Simulation summary

r²SCAN+U gives MnFeSc2O6 (Cm, No. 8) (remark: the magnetic order is undecided) a total magnetic moment per atom of 0.23 Bohr magnetons per atom.